[AFQMC on cohesion (with the RPA's size correction)] SnSiO4 (space group I-4, no. 82): cohesive energy by AFQMC = 5.429 eV per atom, share of the cohesive energy that comes from correlation = 36 %
[AFQMC on cohesion (with the RPA's size correction)] KBiTe2 (space group R-3m): cohesive energy by AFQMC = 2.763 eV per atom, share of the cohesive energy that comes from correlation = 63 %
[AFQMC on cohesion (with the RPA's size correction)] double perovskite Ba2YSbO6: cohesive energy by AFQMC = 5.748 eV per atom, share of the cohesive energy that comes from correlation = 38 %